Calculated properties

[r2SCAN] Ta2Zr3MoC6 (P3m1): cell volume V = 142.4 Å³, number of atoms in the cell = 12
[r2SCAN] Hg5ZnS2Te4 (Cm): cell volume V (Z = 2) = 742.8 Å³